Simulation summary

## BaTeF6 [P21/c]
the Bethe-Salpeter equation (on r2SCAN's bands, from G0W0's gap) results
calculated photon energy of the first bright exciton (counted from G0W0's gap): 6.66 eV

## lithium thallium fluoride (Li3TlF6) [#146], gap: G0W0
the Bethe-Salpeter equation (on r2SCAN's bands, from G0W0's gap) results
calculated photon energy of the first bright exciton (counted from G0W0's gap): 5.56 eV